{"compound": "tetragonal Zn2Cd2MgS5", "space_group": "I-4m2", "method": "r2SCAN", "net magnetic moment [μB/formula unit]": 0.00}
{"compound": "rhombohedral SnPb4S5", "space_group": "R-3m", "method": "r2SCAN+rVV10", "magnetic moment [μB per formula unit]": 0.00}